formula & space group & system & method & fundamental gap from one-shot GW on top of r2SCAN with SOC included [eV] & conduction band edge spin splitting (r2SCAN+G0W0 with SOC) [eV] & energy of the lowest unoccupied d level above the conduction band minimum (G0W0 on r2SCAN, with SOC) [eV] \\
\hline
Ni2Mn3O8 & C2/m & start: r²SCAN & spin-polarised G₀W₀@r2SCAN (with r2SCAN+U's spin-orbit coupling added) & 2.17 & 0.08 & 0.00 \\